Simulation summary

Mg2ScNbO6 [#146], mobile electrons by HSE06+SOC → Seebeck coefficient at 900 K (doping 1e+18 per cm³) -879 μV/K, Seebeck coefficient at 900 K (doping 1e+19 per cm³) -681 μV/K, Seebeck coefficient at 900 K (doping 1e+20 per cm³) -483 μV/K, Seebeck coefficient at 900 K (doping 1e+21 per cm³) -285 μV/K
YPd2AlGa2 [#164] by GGA-PBEsol → lowest optical phonon at the zone centre (negative if imaginary) 79.71 cm⁻¹, resistivity from phonons at 300 K (in the basal plane) 24.72 μΩ cm, resistivity from phonons at 300 K (along c) 38.13 μΩ cm, electron-phonon coupling constant λ 0.666, electrons' mean free path at 300 K 4.389 nm
ZrPdAs [#189] by r²SCAN → mean Bader basin volume (Zr) 14.5 Å³, mean Bader basin volume (Pd) 18.0 Å³, mean Bader basin volume (As) 19.3 Å³
MgVRh2 [P4/mmm] by r²SCAN → field gradient's asymmetry (Rh) 0.31
SrSiO3(10-1) (C2/c) with a Hf(0001) (P63/mmc) overlayer by r2SCAN+rVV10 (remark: this method failed a lab check: work of separation) → work of separation 1.21 J/m²
Bi2O2S [#58] by r²SCAN → highest mode slope 1.7 cm-1/GPa, highest mode Gruneisen parameter 0.16, bulk modulus 54 GPa
Cs2SrU3Se8 [#160] by r2SCAN+rVV10 → nearest neighbours (U–Se) 2.83 Å, nearest neighbours (Sr–Se) 3.01 Å, nearest neighbours (Cs–Se) 3.40 Å
orthorhombic BaNb2O6 [#20] by r²SCAN → elastic constant (C44) 42.3 GPa, elastic constant (C55) 59.4 GPa, elastic constant (C66) 58.8 GPa
FeIr2 [Cmcm] by r²SCAN → electrons per atom (filled shells, Fe 3d) 6.5, band centre from the Fermi level (filled shells, Fe 3d) -3.52 eV, electrons per atom (filled shells, Ir 5d) 7.9, band centre from the Fermi level (filled shells, Ir 5d) -3.65 eV
MgHfN2 [#166], holes by r2SCAN+SOC → Seebeck coefficient at 900 K (doping 1e+18 per cm³) 754 μV/K, Seebeck coefficient at 900 K (doping 1e+19 per cm³) 557 μV/K, Seebeck coefficient at 900 K (doping 1e+20 per cm³) 361 μV/K, Seebeck coefficient at 900 K (doping 1e+21 per cm³) 179 μV/K
Ba2NF(10-14) (R-3m) with a LaInO3(001) (Pnma) overlayer by r2SCAN+rVV10 → work of separation 0.84 J/m², shortest distance across 2.40 Å, interface dipole 1.47 eV
Bi2Al4O9 [Pbam], interstitial H by DD-RSH-CAM → transition level above valence band (+1/-1) 4.38 eV, transition level below conduction band (+1/-1) 0.84 eV
Ni2MnS4 [#74] by r²SCAN → elastic constant (C44) 48.2 GPa, elastic constant (C55) 43.9 GPa, elastic constant (C66) 39.7 GPa
MnSnF4 [#15] by r2SCAN+U → computed band gap 3.2 eV
Ca2Zn17 [R-3m] by Meep, on r2SCAN → wire-grid extinction ratio at 248 nm 18.2 dB, wire-grid transmittance at 248 nm 51 %
PtAg3 [Pm-3m] by r²SCAN → volume 17 Å³/atom
Mg3Lu4Al [P4/mmm], +1.2% biaxial strain in the (001) plane by PET-OMat-S (machine-learned potential) → energy relative to the unstrained cell 0.965 meV/atom, mean in-plane stress, positive in tension 0.551 GPa
Ga4TeSe2S [Pm] by EV93 → mean electronic relative permittivity 6.875, long-wavelength refractive index (mean over directions) 2.622
KMnInF6 [#163] by r2SCAN+U → mean Bader basin volume (K) 20.9 Å³, mean Bader basin volume (Mn) 10.3 Å³, mean Bader basin volume (In) 11.4 Å³, mean Bader basin volume (F) 17.5 Å³
Tl3USb3S8 [#166] by r2SCAN+rVV10 → nearest neighbours (U–S) 2.72 Å, nearest neighbours (Sb–S) 2.75 Å, nearest neighbours (Tl–S) 3.16 Å
Pt6Cu2B [#225] by r²SCAN → states at the Fermi level 0.78 per eV per atom
SrInAlGe2 [#156] by GGA-PBEsol → lowest optical phonon at the zone centre (negative if imaginary) 61.21 cm⁻¹
Sr6Ag3Zn [#11] by r²SCAN → mean Bader basin volume (Sr) 28.6 Å³, mean Bader basin volume (Ag) 51.6 Å³, mean Bader basin volume (Zn) 46.4 Å³
CuMnS2 [#115] by r²SCAN → states at the Fermi level per eV per atom of its element (Cu 3d) 0.45, states at the Fermi level per eV per atom of its element (Mn 3d) 0.27, states at the Fermi level per eV per atom of its element (S 3p) 0.45
Pt4Ge [P-1] by PET-OMat-S (machine-learned potential) → lowest optical phonon at the zone centre (negative if imaginary) 49.02 cm⁻¹
elpasolite Rb2KBiF6, holes by HSE06+SOC → highest power factor over relaxation time (300 K) 15 ×10¹⁰ W/(m K² s), highest power factor over relaxation time (600 K) 16 ×10¹⁰ W/(m K² s), highest power factor over relaxation time (900 K) 13 ×10¹⁰ W/(m K² s)
Lu4AsS3 [#139] by r²SCAN → band centre from the Fermi level (filled shells, As 4p) -4.02 eV, electrons per atom (filled shells, S 3p) 4.6, band centre from the Fermi level (filled shells, S 3p) -5.97 eV
LiSr4Fe3O12 [#229] by HSE06 (remark: doubtful) → spin polarisation near the Fermi level -41.03 %
BeP2 [#92], holes by r2SCAN+SOC → Seebeck coefficient at 900 K (doping 1e+18 per cm³) 705 μV/K, Seebeck coefficient at 900 K (doping 1e+19 per cm³) 508 μV/K, Seebeck coefficient at 900 K (doping 1e+20 per cm³) 314 μV/K, Seebeck coefficient at 900 K (doping 1e+21 per cm³) 149 μV/K
Ca3BiN [#194], absolute temperature 300 K by r2SCAN+rVV10 → lattice thermal conductivity (a) 2.7 W/(m K), lattice thermal conductivity (b) 2.7 W/(m K), lattice thermal conductivity (c) 11 W/(m K)
Zn3InGa2 [#12] by r²SCAN → field gradient Vzz (In) 2.44 ×10²¹ V/m², field gradient's asymmetry (In) 0.50, quadrupole coupling size (In) 45.5 MHz, highest NQR line (In) 7.43 MHz
CaTiN2 [#122] by r²SCAN → density 3.366 g/cm³, mean distance to the nearest neighbour 2.044 Å, lattice constant a 5.378 Å, lattice constant c 7.910 Å, mean distance from the Ti site to its 4 nearest neighbours 1.923 Å